Computed values

HSE06 + SOC predicts that holes in MgPtB₂O₆ (R-3) has a S (900 K, doping 1e+18 cm⁻³) of 839 μV/K, a S (900 K, doping 1e+19 cm⁻³) of 641 μV/K, a S (900 K, doping 1e+20 cm⁻³) of 443 μV/K and a S (900 K, doping 1e+21 cm⁻³) of 244 μV/K.

r²SCAN gives Al₆HfSc₂ (P6/mmm) a ħω_p (intraband, unscreened) of 4.43 eV, an unscreened plasma energy (minimum over polarisation directions) of 3.06 eV, a lowest volume plasmon energy E_p of 15.84 eV, a solar-weighted absorptance of an optically thick sample of 44 %, a luminous transmittance of a 10 nm thick film of 24 % and a spectral width of the hyperbolic regime of 0.00 eV.

r²SCAN+rVV10 predicts that La₂SrSe₄ (I-42d) (remark: without LO-TO splitting) has a highest optical phonon frequency at Γ of 175 cm⁻¹.

r²SCAN gives Zn₄Au₂Mg₃ (C2/m) an average partial charge on magnesium by Bader partitioning of 1.56 e, an average partial charge on gold by Bader partitioning of -1.83 e and an average partial charge on zinc by Bader partitioning of -0.25 e.

r²SCAN predicts that an Yb_Cu⁰ center in Cu₄Yb₃Si₄ (C2/m) (33 atoms per supercell, pure elements as reference) has a formation energy E_f of 1.14 eV.

r²SCAN+rVV10 predicts that C10H17N7O2 (P-1) has a density of states effective mass for electrons of 18 mₑ, an effective conduction band density of states (300 K) of 1.9e+21 cm^-3, an energy difference between the first and second conduction bands of 0.00 eV, a hole eff. mass of 3.6 mₑ, a hole DOS effective mass of 6.5 mₑ and an effective density of states in the valence band at 300 K of 4.1e+20 cm^-3.

r²SCAN predicts that Zr₂SrF₁₀ (C2/c) has a d_NN(Zr–F) of 1.98 angstrom and a d_NN(Sr–F) of 2.48 angstrom.

r²SCAN predicts that Ga₃Ni₂Sr₃ (C2/m) has an ε_2 at 3 eV excluding the intraband (Drude) term of 6.1 and an ε_2 at 5 eV excluding the intraband (Drude) term of 3.9.

r²SCAN gives PtCuSbS₂ (Cmc2₁) a Cu 3d projected DOS at the Fermi level (states/eV per Cu atom) of 0.077, a Pt 5d projected DOS at the Fermi level (states/eV per Pt atom) of 0.055, a Sb 5s projected DOS at the Fermi level (states/eV per Sb atom) of 0.019, a Sb 5p projected DOS at the Fermi level (states/eV per Sb atom) of 0.023 and a S 3p projected DOS at the Fermi level (states/eV per S atom) of 0.067.

HSE gives Cs₄HF₂Br (Pmmm) a cell volume per atom of 35.1 Å³ per atom.

r²SCAN gives Bi₂Sr₂Te₅ (P-3m1) a bulk modulus B of 24 GPa.

HSE06 + SOC gives PdTa₂S₆ (C2/m) a σ/τ (undoped, best-conducting axis, 300 K) of 0.041 ×10¹⁸ per Ω m s, a σ/τ (undoped, best-conducting axis, 600 K) of 2.1 ×10¹⁸ per Ω m s, a σ/τ (undoped, best-conducting axis, 900 K) of 9.2 ×10¹⁸ per Ω m s, a second-highest principal conductivity over scattering time at 300 K without doping of 0.0051 ×10¹⁸ per Ω m s, a second-highest principal conductivity over scattering time at 600 K without doping of 0.26 ×10¹⁸ per Ω m s and a second-highest principal conductivity over scattering time at 900 K without doping of 1.1 ×10¹⁸ per Ω m s.

r²SCAN with HSE06 band edges predicts that a Sr_Y center in Y₂SrO₄ (Pnma) (4c site (0.08, 0.25, 0.39), most favorable growth conditions for this defect) (remark: further charges may be stable) has a formation energy for E_F in the middle of the band gap of -0.26 eV.

r²SCAN gives Al₅Mg₃ (P6₃/mmc) an average Bader volume of Mg of 7.8 Å³ and an average Bader volume of Al of 26.7 Å³.

r²SCAN+rVV10 predicts that GaIn₂As₃ (I-4m2) (600 K) has a lattice contribution to the thermal conductivity of 7.1 W m⁻¹ K⁻¹, a lattice contribution to thermal conductivity in the isotopically pure limit of 7.1 W m⁻¹ K⁻¹, a lattice thermal conductivity at a grain size of 100 nm of 3.6 W m⁻¹ K⁻¹, a phonon thermal diffusivity of 4.6 mm²/s, a constant-volume heat capacity of 1.56 MJ/(m³ K) and an anharmonic phonon line width in % of frequency (heat-capacity-weighted average) of 2.1.

learned potential, on a structure that it relaxed and DFT didn't predicts that the ZnZr₂As (011) surface (P2₁/m) has a MLIP adsorption energy of CO at the MLIP-relaxed geometry, without DFT relaxation of -1.96 eV.

r²SCAN+rVV10 predicts that SnPaHgI₆ (P-31c) has a Hg 5d orbital occupancy per atom of 10, a Hg 5d-band center vs. VBM (occupied states) of -5.04 eV, a Pa 6d orbital occupancy per atom of 2.4, a Pa 5f orbital occupancy per atom of 1.8, a Pa 5f-band center vs. VBM (occupied states) of -0.85 eV and a Sn 5s orbital occupancy per atom of 2.0.

r²SCAN+rVV10 predicts that cubic GaAs (110)/tetragonal ZnF₂ (100) has an interface separation energy of 0.785 J/m², a shortest interatomic distance across the interface of 1.90 angstrom and a dipole-induced potential shift at the interface of -1.00 eV.

r²SCAN+rVV10 gives BiSn₂Sc₆Te₃ (C2/m) a Bi 6s orbital occupancy per atom of 1.7, a barycentre of the filled part of the Bi 6s band referenced to the Fermi energy of -11.45 eV, a Bi 6p orbital occupancy per atom of 4.0, a barycentre of the filled part of the Bi 6p band referenced to the Fermi energy of -2.85 eV, a Te 5s orbital occupancy per atom of 1.7 and a barycentre of the filled part of the Te 5s band referenced to the Fermi energy of -12.49 eV.

r²SCAN predicts that GaCo₆Fe₅ (Cmmm) has a polycrystalline P-wave velocity of 6.526 km s⁻¹, a transverse elastic wave velocity in the polycrystal of 3.742 km s⁻¹ and an elastic-constant Debye temperature T_D of 548.6 K.

r²SCAN gives VSr₂N₃ (Cmcm) a calculated dE_g^dir/d ln V of -0.09 eV and a B of 95.1 GPa.

r²SCAN gives Hf6CuAl2 (P-62m) a bulk modulus B of 125 GPa.

LDA predicts that ZnTi₂N (P6₃/mmc) has a heat of formation of -1.27 eV atom⁻¹.

r²SCAN gives Zn₂NiV (P4mm) a d_NN(Ni–Zn) of 2.50 angstrom, a d_NN(V–Ni) of 2.54 angstrom and a Zn–Zn nearest-neighbor distance of 2.64 angstrom.